r2SCAN meta-GGA run on AlRbO2 (Fd-3m) finished: volume of the conventional unit cell = 516.8 Å³, number of formula units Z = 8